Computed values

With SevenNet-0 (machine-learned potential), we obtain for TaMo2W6 (Imm2) a G_H of 29.41 GPa, an isotropic Young's modulus in the Voigt–Reuss–Hill (VRH) scheme of 85.12 GPa, a maximum zone-centre vibrational frequency of the computational cell of 181.1 1/cm, an enthalpy of mixing ΔH_mix from the I4/mmm end members TaW8 and TaMo8 of -4.950 meV per atom, a Poisson's ratio (Hill) of 0.447 and a v_L (polycrystal) of 4.291 km/s.
With SevenNet-l3i5 (machine-learned potential), we obtain for IrRu3Sc2 (R-3m, no. 166) a frequency of the lowest Γ-point optical mode (negative values denote imaginary frequencies) of 57.80 1/cm.
Calculations on CLa3S2 (Fddd, no. 70) with r2SCAN yield a La 5d projected DOS at the Fermi level (states/eV per La atom) of 0.44, a La 4f projected DOS at the Fermi level (states/eV per La atom) of 0.062, a C 2p projected DOS at the Fermi level (states/eV per C atom) of 0.094 and a S 3p projected DOS at the Fermi level (states/eV per S atom) of 0.041.
With r²SCAN+rVV10 with HSE06 band edges, we obtain for S on Se's site in InSe3 (P1) (site 1a at 0.56 0.9 0.86) (remark: further charges may be stable) a donor level (+/0) above E_v of 0.08 eV, a donor level (+/0) below E_c of 1.32 eV, a transition level (0/2−) above E_v of 1.39 eV and a transition level (0/2−) below E_c of 0.01 eV.
With HSE06, we obtain for Cu6F11MgO (P1, no. 1) a theoretical VBM–CBM gap of 0.06 eV.
With r2SCAN, we obtain for Ca2Pt3Al4Si (P-4m2) a minimum Pt–Al interatomic distance of 2.49 Å, a minimum Al–Si interatomic distance of 2.53 Å and a minimum Ca–Al interatomic distance of 3.18 Å.
Calculations on a Cl-on-S substitution in CuFSSr (P4/nmm, no. 129) with r²SCAN with HSE06 band edges yield a transition level (+/−) above E_v of 2.23 eV and a transition level (+/−) below E_c of 0.64 eV.
Calculations on Tl2PaWO6 (Fm-3m) with HSE06 yield a maximum magnitude of the atomic-sphere moment μ(W) of 0.38 Bohr magnetons and a maximum magnitude of the atomic-sphere moment μ(Pa) of 0.16 Bohr magnetons.
With r2SCAN, we obtain for scheelite-type zirconium germanate (-1.6% biaxial strain in the (100) plane) a frequency of the lowest Γ-point optical mode (negative values denote imaginary frequencies) of 171.3 1/cm.
Calculations on Na2CuNbS4 (P-42m) with r²SCAN+rVV10 shifted to the HSE06 gap yield a photon energy hν at the 1 per micron onset of direct absorption of 3.22 eV, a theoretical E_onset − E_g of 0.21 eV, a photon energy hν at the 10 per micron onset of direct absorption of 3.43 eV, a coefficient of direct absorption for 589 nm light of 0.00 per μm and an ideal solar conversion efficiency of a 0.5 micron thick PV cell without phonon-assisted absorption of 2.5 %.
Calculations on a (1 1 3)-oriented CoGa8Sc2 surface (P4/mmm, no. 123) (no spin) with r2SCAN yield an E_vac − E_F of 4.42 eV.
Calculations on AlInN4Sc2 (R-3m, no. 166) (+1% uniaxial strain along [0001]) with PBEsol yield an average strain perpendicular to the loading direction of -0.182 %.
Calculations on LiO (lithium peroxide) (P-6m2, no. 187) (+4.5% shear strain between [0001] and [11-20]) with PBEsol yield a frequency of the lowest Γ-point optical mode (negative values denote imaginary frequencies) of 211.1 1/cm.
With r2SCAN, we obtain for K3Ba2NpO6 (C2/m) a minimum Np–O interatomic distance of 2.17 Å, a minimum Ba–O interatomic distance of 2.68 Å and a minimum K–O interatomic distance of 2.71 Å.
With r2SCAN, we obtain for Rb3KHg2F9 (P-3m1) an average partial charge on rubidium by Bader partitioning of 0.92 e, an average partial charge on potassium by Bader partitioning of 0.88 e, an average partial charge on mercury by Bader partitioning of 1.44 e and an average partial charge on fluorine by Bader partitioning of -0.73 e.
With r²SCAN+SOC, we obtain for electrons in MgZn2(AsO4)2 (P21/c) a maximum S²σ/τ at 600 K of 7.2 ×10¹⁰ W/(m K² s) and a maximum S²σ/τ at 900 K of 13 ×10¹⁰ W/(m K² s).
Calculations on a native N interstitial in Li3BN2 (lithium boron nitride) (P2_1/c, no. 14) with r²SCAN with HSE06 band edges yield a zero-phonon line for electron capture in charge state 0 of 2.42 eV, a relaxation energy E_rel (electron capture, initial charge 0) of 1.45 eV, an average vibrational quantum for electron capture by a centre of charge 0 of 99 meV, a classical NMP barrier (e⁻ capture, initial charge state 0) of 0.16 eV, a PL peak position for radiative electron capture by the 0 charge state of 0.97 eV and a FWHM at room temperature of the luminescence from electron capture by a centre of charge 0 of 0.91 eV.
Calculations on Ge3La8Sb3 (C2, no. 5) with r²SCAN+rVV10 yield a magnetization M of 0.13 μB/atom.
Calculations on Cd3SeTe3Zn (R3m, no. 160) with PBEsol yield a frequency of the lowest Γ-point optical mode (negative values denote imaginary frequencies) of 24.09 1/cm.
With r²SCAN+SOC, we obtain for CuCd2 (Fm-3m) a mean atomic volume of 19.9 Å3/atom.
Calculations on Mg vacancy in MgCd2ZnTe4 (I-4) (in the growth that favours it most) with r²SCAN+rVV10 with HSE06 band edges (remark: further charges may be stable) yield a formation energy with the Fermi level at midgap of 1.04 eV.
Calculations on Fe4TiW (F-43m, no. 216) with r2SCAN yield a spontaneous magnetization of 1.34 T and a spin polarization of the density of states at the Fermi level of 49 %.
Calculations on a complex of an In vacancy and the H interstitial in InGaZnO4 (IGZO) (P2/m, no. 10) (an ordered alloy) with r2SCAN (remark: the host may rearrange around v_In–H_i(0)) yield a metastable acceptor level (0/−) above E_v of -0.05 eV.
With r²SCAN+rVV10 with HSE06 band edges, we obtain for a film of tetragonal AlInP2 (112) [zincblende (110)] on monoclinic La2Si2O7 (011) a valence band offset of AlInP2 with respect to La2Si2O7 of 2.21 eV and a conduction band offset of AlInP2 with respect to La2Si2O7 of -2.55 eV.